First-principles data

1. Hf3PtCu2Zn3 (P-62m): DFT-r2SCAN interband imaginary permittivity ε″ at 3 eV 9.1, interband imaginary permittivity ε″ at 5 eV 9.4
2. rock-salt PbTe (Fm-3m): AM05 elastic stiffness coefficient c33 118 GPa, elastic stiffness coefficient c44 14.9 GPa, elastic stiffness coefficient c66 14.9 GPa [experiment: C44 13 GPa (302 K, ultrasonic pulse-echo)]